{"formula": "Ge5SSe3Te", "sg": "#160", "xc": "HSEsol", "volume of the conventional unit cell (hexagonal axes) [Å³]": 673.6, "number of atoms in the cell": 30}